[DFT (r2SCAN)] Zn₃Rb₂O₄ (space group C2/c, No. 15), neutral Znᵢ, supercell size: 36 atoms: largest displacement of a host atom = 1.855 Å
[DFT (r2SCAN)] LaLuO₂ (space group R-3m, No. 166), neutral Hᵢ, supercell size: 28 atoms: largest displacement of a host atom = 0.095 Å